DFT results

Compound, Symmetry, Functional, Result
GaInSe3, R3m, r²SCAN+rVV10, unit cell volume (hexagonal axes) 378.6 Å³; number of formula units Z 3; volume per atom 25.24 Å³
Th4YN5, R-3m, r2SCAN meta-GGA, "unit cell volume (hexagonal axes, 30 atoms) 503.7 Å³; volume per atom 16.79 Å³"
Li5H4, P-3m1, r²SCAN+rVV10, unit cell volume (9 atoms) 82.98 Å³
VHfSiGe, Pmm2, GGA-PBE, unit cell volume 131.3 Å³; number of formula units Z 2
Al3NbTi2, Cmmm, OFR2, unit cell volume (Z = 2) 191.8 Å³
HgCsSb, R3m, GGA-PBEsol, unit cell volume (hexagonal axes) 373.7 Å³; number of atoms in the cell 9
Co3Rh3Ti2, P-4m2, GGA-PBE, unit cell volume 103.4 Å³; number of atoms in the cell 8
PtNiVSi3, I2_12_12_1, PET-OMat-S (machine-learned potential), unit cell volume 357.9 Å³; number of atoms in the cell 24; volume per atom 14.91 Å³
MgNdPO, R-3m, GGA-PBEsol, "unit cell volume (hexagonal axes, Z = 6) 438.4 Å³"
lautite (CuAsS), Pnma, PET-MAD-S 1.6 (machine-learned potential), unit cell volume 232.1 Å³; number of formula units Z 4
PbTiMg2, C2/m, OFR2, unit cell volume 160.7 Å³; number of formula units Z 2; volume per atom 20.08 Å³
V2Ti4Bi3K3O18, P2, r2SCAN meta-GGA, unit cell volume (Z = 1) 395.4 Å³
Al2Co4MnSc, P4/mmm, GGA-PBEsol, unit cell volume 95.60 Å³; number of atoms in the cell 8; volume per atom 11.95 Å³
Sn7Si, P3m1, DFT-LDA, unit cell volume 248.7 Å³; number of formula units Z 1
GaPd2Th, Pnma, r2SCAN meta-GGA, unit cell volume (Z = 4) 311.7 Å³
Heusler ZrCo2Sn, Fm-3m, PET-OMat-S (machine-learned potential), unit cell volume 249.7 Å³; number of atoms in the cell 16; volume per atom 15.60 Å³
PbZrO3, P4mm, GGA-PBE, unit cell volume 75.54 Å³; number of atoms in the cell 5
Ba2Ge, Pnma, r2SCAN meta-GGA, unit cell volume (Z = 4) 468.4 Å³; volume per atom 39.03 Å³
chromium monosilicide (CrSi), P2_13, PET-OMat-S (machine-learned potential), unit cell volume 96.59 Å³; number of formula units Z 4
In6Ga2NAs7, P1, r2SCAN meta-GGA, unit cell volume (Z = 1) 369.7 Å³
Ca2Ge2TeSe3, Pm, GGA-PBEsol, unit cell volume 200.1 Å³; number of formula units Z 1
Hf2CAs, P6_3/mmc, SevenNet-l3i5 (machine-learned potential), unit cell volume (Z = 2) 127.1 Å³
HgCd2SSe2, P1, HSE06 hybrid DFT, unit cell volume (Z = 2) 335.1 Å³
PbZnS2, R-3m, PET-OMat-S (machine-learned potential), "unit cell volume (hexagonal axes, 12 atoms) 257.1 Å³"